Al9Co2 in #14
functional: r2SCAN+DMFT at 600 K with a fixed double counting
magnetic ions' share of the states at the poorer edge of the gap by DMFT, taken as 0 if there is no gap or a wide band sets it: 0.00 %
electronic heat capacity coefficient by DMFT: 7 mJ/(mol K²)

C2H4O2N2 in #14
functional: r2SCAN+rVV10
vibrational entropy (50 K): 11 J/(mol K)
vibrational entropy (100 K): 36 J/(mol K)
vibrational entropy (200 K): 80 J/(mol K)
vibrational entropy (298 K): 115 J/(mol K)
vibrational entropy (600 K): 203 J/(mol K)
vibrational entropy (1000 K): 293 J/(mol K)